Pb4CdSeTe4 (I4/mmm); DFT-PBEsol; volume of the conventional unit cell (20 atoms): 631.5 Å³
fluorite-type PtGa2 (Fm-3m); DFT-PBE; cell volume V (Z = 4): 218.0 Å³; volume per atom: 18.17 Å³
tetragonal Ti4GeBi2 (No. 140); DFT (r2SCAN); cell volume V (28 atoms): 558.6 Å³
trigonal Cd4Mg2S3Se3 (No. 156); DFT-PBEsol; unit cell volume (Z = 1): 307.6 Å³